CaPb2O5 [P-1, No. 2]; MACE-MPA-0+D3(BJ) (machine-learned potential); volume of the unit cell 238.7 Å³; number of formula units Z 2